Simulation summary

When C9H18O5 in P21 is calculated with r²SCAN+rVV10, the electrons per atom (filled shells, C 2p) is 2.8, the band centre from the valence band top (filled shells, C 2p) is -4.71 eV, the electrons per atom (filled shells, H 1s) is 0.6, the band centre from the valence band top (filled shells, H 1s) is -5.05 eV, the electrons per atom (filled shells, O 2p) is 4.8 and the band centre from the valence band top (filled shells, O 2p) is -3.63 eV. When C4KO12Sr3 in #155 is calculated with r²SCAN, the electrons per atom (filled shells, K 3p) is 6.0, the band centre from the Fermi level (filled shells, K 3p) is -11.49 eV, the electrons per atom (filled shells, C 2p) is 1.3, the band centre from the Fermi level (filled shells, C 2p) is -5.86 eV, the electrons per atom (filled shells, O 2p) is 4.8 and the band centre from the Fermi level (filled shells, O 2p) is -3.07 eV.